First-principles data

r²SCAN+rVV10 run on K₂InSb [Pbcm, orthorhombic] finished: Im ε_inter at ħω = 3 eV = 11, Im ε_inter at ħω = 5 eV = 4.8
DFT (r2SCAN) run on Fe₂Co [I4/mmm, tetragonal] finished: Im ε_inter at ħω = 3 eV = 16, Im ε_inter at ħω = 5 eV = 5.0
DFT (r2SCAN) run on Y4Pt2Zn5 [P2/m] finished: Im ε_inter at ħω = 0.5 eV = 117, Im ε_inter at ħω = 0.75 eV = 55, Im ε_inter at ħω = 1 eV = 34, Im ε_inter at ħω = 1.25 eV = 23, Im ε_inter at ħω = 1.5 eV = 18, Im ε_inter at ħω = 2 eV = 12
DFT (r2SCAN) run on RhPd₂Pt [P4/mmm, tetragonal] finished: Im ε_inter at ħω = 0.5 eV = 105, Im ε_inter at ħω = 0.75 eV = 65, Im ε_inter at ħω = 1 eV = 49, Im ε_inter at ħω = 1.25 eV = 41, Im ε_inter at ħω = 1.5 eV = 34, Im ε_inter at ħω = 2 eV = 24
DFT (r2SCAN) run on CaLaMg2 [P4/mmm] finished: Im ε_inter at ħω = 0.5 eV = 83, Im ε_inter at ħω = 0.75 eV = 66, Im ε_inter at ħω = 1 eV = 32, Im ε_inter at ħω = 1.25 eV = 21, Im ε_inter at ħω = 1.5 eV = 19, Im ε_inter at ħω = 2 eV = 12
r²SCAN+rVV10 run on Sr₆Sn₂NS [Fm3̄m, cubic] finished: Im ε_inter at ħω = 3 eV = 12, Im ε_inter at ħω = 5 eV = 2.9
DFT (r2SCAN) run on Zr₂AgZn₁₆ [R3m, rhombohedral] finished: Im ε_inter at ħω = 0.5 eV = 62, Im ε_inter at ħω = 0.75 eV = 51, Im ε_inter at ħω = 1 eV = 34, Im ε_inter at ħω = 1.25 eV = 26, Im ε_inter at ħω = 1.5 eV = 25, Im ε_inter at ħω = 2 eV = 22
DFT (r2SCAN) run on Zr2CuGa3 [Fmmm] finished: Im ε_inter at ħω = 0.5 eV = 28, Im ε_inter at ħω = 0.75 eV = 27, Im ε_inter at ħω = 1 eV = 27, Im ε_inter at ħω = 1.25 eV = 25, Im ε_inter at ħω = 1.5 eV = 23, Im ε_inter at ħω = 2 eV = 18
DFT (r2SCAN) run on Y₂Ni₄AlGe₃ [P4̄m2, tetragonal] finished: Im ε_inter at ħω = 3 eV = 9.7, Im ε_inter at ħω = 5 eV = 8.2
DFT (r2SCAN) run on YSc₂MgPt₄ [R3̄m, rhombohedral] finished: Im ε_inter at ħω = 3 eV = 6.7, Im ε_inter at ħω = 5 eV = 11
DFT (r2SCAN) run on Nb₃Mo₂Rh [Cmmm, orthorhombic] finished: Im ε_inter at ħω = 0.5 eV = 105, Im ε_inter at ħω = 0.75 eV = 70, Im ε_inter at ħω = 1 eV = 61, Im ε_inter at ħω = 1.25 eV = 56, Im ε_inter at ħω = 1.5 eV = 59, Im ε_inter at ħω = 2 eV = 39
DFT (r2SCAN) run on Ca₂NbPt₃Ge₄ [P4̄m2, tetragonal] finished: Im ε_inter at ħω = 3 eV = 8.7, Im ε_inter at ħω = 5 eV = 8.2
DFT (r2SCAN) run on BaCu₂Al₂ [I4/mmm, tetragonal] finished: Im ε_inter at ħω = 3 eV = 8.7, Im ε_inter at ħω = 5 eV = 4.8
DFT (r2SCAN) run on Ca2NiSi3 [Fmmm] finished: Im ε_inter at ħω = 0.5 eV = 45, Im ε_inter at ħω = 0.75 eV = 27, Im ε_inter at ħω = 1 eV = 12, Im ε_inter at ħω = 1.25 eV = 8.9, Im ε_inter at ħω = 1.5 eV = 11, Im ε_inter at ħω = 2 eV = 12
DFT (r2SCAN) run on Nd₃Ni₆Ga₂ [Im3̄m, cubic] finished: Im ε_inter at ħω = 3 eV = 12, Im ε_inter at ħω = 5 eV = 6.1
DFT (r2SCAN) run on LaAg₆Ga₂ [P4/mmm, tetragonal] finished: Im ε_inter at ħω = 0.5 eV = 99, Im ε_inter at ħω = 0.75 eV = 64, Im ε_inter at ħω = 1 eV = 45, Im ε_inter at ħω = 1.25 eV = 27, Im ε_inter at ħω = 1.5 eV = 22, Im ε_inter at ħω = 2 eV = 14